Hf2Sb3Te (Cm)
functional: r²SCAN
magnetic moment: 0.00 μB/formula unit